Simulation summary

PBEsol run on RbNa2AgSO (Pmn21) (remark: doubtful: the cell and its end members may not have kept one structure) finished: energy of mixing from RbNa2AgO2 and RbNa2AgS2 in the Pnnm structure = 18.41 meV/atom